Calculated properties

r2SCAN+rVV10 gives Hg2GeO4 (space group Fddd) a theoretical density of 8.90 g/cm3, an energy relative to competing phases of 18 meV atom⁻¹ and a cohesive energy of the solid of 3.47 eV atom⁻¹.
r2SCAN+rVV10 gives Ge3SiI6 (space group P3m1) a theoretical density of 4.91 g/cm3, an energy relative to competing phases of 54 meV atom⁻¹ and a cohesive energy of the solid of 2.81 eV atom⁻¹.